DFT results

crystal	symmetry	theory	result
K2PdBrF3	Amm2	r²SCAN	pressure dependence of the mean index of refraction d⟨n⟩/dP 32.30 10⁻³ per GPa; maximum stress-optic constant C 42.95 per TPa; maximum acousto-optic figure of merit M2 for longitudinal waves 94.6 10⁻¹⁵ s³/kg
SeO2	P4_2/mbc	r2SCAN+rVV10	pressure dependence of the mean index of refraction d⟨n⟩/dP 32.06 10⁻³ per GPa; maximum stress-optic constant C 24.17 per TPa; maximum acousto-optic figure of merit M2 for longitudinal waves 35.4 10⁻¹⁵ s³/kg; Brillouin figure (n⁷p²/ρv)_max 605.3 10⁻⁹ m² s/kg
Ba2PdH6	C2/m	r2SCAN+rVV10	pressure dependence of the mean index of refraction d⟨n⟩/dP 28.19 10⁻³ per GPa; maximum acousto-optic figure of merit M2 for longitudinal waves 52.15 10⁻¹⁵ s³/kg; Brillouin figure (n⁷p²/ρv)_max 803 10⁻⁹ m² s/kg
inverse perovskite LiSrH3	Pm-3m	r2SCAN+rVV10	pressure dependence of the mean index of refraction d⟨n⟩/dP 6.86 10⁻³ per GPa; maximum stress-optic constant C 10.62 per TPa; maximum acousto-optic figure of merit M2 for longitudinal waves 2.67 10⁻¹⁵ s³/kg; Brillouin figure (n⁷p²/ρv)_max 209 10⁻⁹ m² s/kg